tetragonal CaCu<sub>2</sub>Si<sub>2</sub> in I4/mmm; r2SCAN; average Bader charge of Ca 1.38 e; average Bader charge of Cu -0.28 e; average Bader charge of Si -0.41 e
monoclinic FeCo<sub>2</sub>Pt<sub>6</sub> in C2/m; r2SCAN; average Bader charge of Fe 0.91 e; average Bader charge of Co 0.63 e; average Bader charge of Pt -0.36 e
monoclinic C<sub>10</sub>H<sub>10</sub>N<sub>2</sub>O<sub>4</sub> in P2<sub>1</sub>/c; r²SCAN+rVV10; average Bader charge of C 0.66 e; average Bader charge of H 0.05 e; average Bader charge of O -1.17 e; average Bader charge of N -1.20 e
Ti3Pd5 in Ibam; r2SCAN; average Bader charge of Ti 1.51 e; average Bader charge of Pd -0.91 e
tetragonal LaBi<sub>2</sub>O<sub>4</sub>Te in P4/mmm; r2SCAN; average Bader charge of La 2.18 e; average Bader charge of Bi 1.78 e; average Bader charge of O -1.30 e; average Bader charge of Te -0.56 e
Ta2AlC in R3m; r2SCAN; average Bader charge of Ta 1.03 e; average Bader charge of Al -0.11 e; average Bader charge of C -1.95 e
monoclinic GdSbAt<sub>6</sub> in C2; r²SCAN+rVV10; average Bader charge of Gd 1.78 e; average Bader charge of Sb 0.83 e; average Bader charge of At -0.43 e
Sr5Pt2Ga5 in C2/m; r2SCAN; average Bader charge of Sr 1.33 e; average Bader charge of Pt -1.62 e; average Bader charge of Ga -0.68 e
tetragonal ordered Mg<sub>0.5</sub>Cd<sub>0.5</sub>S in I-42d; r2SCAN; average Bader charge of Mg 1.68 e; average Bader charge of Cd 0.94 e; average Bader charge of S -1.31 e
tetragonal La<sub>2</sub>Pd<sub>3</sub>InAl<sub>4</sub> in P-4m2; r2SCAN; average Bader charge of La 1.52 e; average Bader charge of Pd -2.27 e; average Bader charge of In -0.86 e; average Bader charge of Al 1.16 e
tetragonal ZnGa<sub>5</sub>Al in P4/mmm; r2SCAN; average Bader charge of Zn 0.05 e; average Bader charge of Ga -0.15 e; average Bader charge of Al 0.69 e
C10H18O5 in C2; r²SCAN+rVV10; average Bader charge of C 0.39 e; average Bader charge of H 0.10 e; average Bader charge of O -1.15 e
monoclinic Rb<sub>2</sub>MnU<sub>2</sub>Se<sub>6</sub> in C2/m; r²SCAN+rVV10; average Bader charge of Rb 0.81 e; average Bader charge of Mn 1.21 e; average Bader charge of U 1.96 e; average Bader charge of Se -1.12 e
monoclinic RbCu<sub>2</sub>AuS<sub>2</sub> in C2/m; r²SCAN+rVV10; average Bader charge of Rb 0.84 e; average Bader charge of Cu 0.36 e; average Bader charge of Au -0.09 e; average Bader charge of S -0.74 e
orthorhombic Zr<sub>4</sub>CN in Imma; r2SCAN; average Bader charge of Zr 1.09 e; average Bader charge of C -2.34 e; average Bader charge of N -2.00 e
trigonal Ni<sub>2</sub>ZnGa<sub>2</sub> in P-3m1; r2SCAN; average Bader charge of Ni -0.42 e; average Bader charge of Zn 0.28 e; average Bader charge of Ga 0.28 e
tetragonal RbInNpCl<sub>6</sub> in P4<sub>2</sub>nm; r²SCAN+U; average Bader charge of Rb 0.89 e; average Bader charge of In 0.86 e; average Bader charge of Np 2.36 e; average Bader charge of Cl -0.68 e
monoclinic SiP<sub>4</sub>H<sub>8</sub> in P2<sub>1</sub>/c; r²SCAN+rVV10; average Bader charge of Si 2.09 e; average Bader charge of P 0.46 e; average Bader charge of H -0.49 e
NiP2O7 in P-1; r²SCAN+U; average Bader charge of Ni 1.70 e; average Bader charge of P 3.87 e; average Bader charge of O -1.35 e
tetragonal La<sub>2</sub>CoO<sub>4</sub> in I4/mmm; r²SCAN+U; average Bader charge of La 2.10 e; average Bader charge of Co 1.32 e; average Bader charge of O -1.38 e
trigonal KCuHgF<sub>6</sub> in P312; r2SCAN; average Bader charge of K 0.92 e; average Bader charge of Cu 1.75 e; average Bader charge of Hg 1.34 e; average Bader charge of F -0.67 e
ZrTeS in R3m; r²SCAN+rVV10; average Bader charge of Zr 1.96 e; average Bader charge of Te -0.81 e; average Bader charge of S -1.15 e
C6H8N10S2Zn in P-1; r²SCAN+rVV10; average Bader charge of Zn 1.26 e; average Bader charge of C 0.42 e; average Bader charge of N -0.68 e; average Bader charge of H 0.30 e; average Bader charge of S 0.30 e
Fe3Si in I4/mmm; r2SCAN; average Bader charge of Fe 0.11 e; average Bader charge of Si -0.33 e
tetragonal CaHfZn<sub>2</sub> in P4/mmm; r2SCAN; average Bader charge of Ca 1.29 e; average Bader charge of Hf 1.15 e; average Bader charge of Zn -1.22 e
tetragonal Ti<sub>2</sub>TaBi in P4/mmm; r2SCAN; average Bader charge of Ti 0.88 e; average Bader charge of Ta -0.64 e; average Bader charge of Bi -1.13 e
orthorhombic CoO<sub>2</sub> in Pbcn; r²SCAN+U; average Bader charge of Co 1.62 e; average Bader charge of O -0.81 e
tetragonal Pd<sub>14</sub>InTe in P4/mmm; r2SCAN; average Bader charge of Pd -0.10 e; average Bader charge of In 0.87 e; average Bader charge of Te 0.46 e
monoclinic FeAlBr<sub>6</sub> in Cm; r²SCAN+U+rVV10; average Bader charge of Fe 1.41 e; average Bader charge of Al 2.35 e; average Bader charge of Br -0.63 e
rhombohedral Sr<sub>3</sub>Pd<sub>2</sub>Pt<sub>7</sub> in R-3m; r2SCAN; average Bader charge of Sr 1.41 e; average Bader charge of Pd -0.17 e; average Bader charge of Pt -0.56 e
orthorhombic Ca<sub>3</sub>TeS<sub>2</sub> in Immm; r²SCAN+rVV10; average Bader charge of Ca 1.50 e; average Bader charge of Te -1.43 e; average Bader charge of S -1.54 e
Fr2ScTe3 in Cmcm; r²SCAN+rVV10; average Bader charge of Fr 0.77 e; average Bader charge of Sc 1.64 e; average Bader charge of Te -1.06 e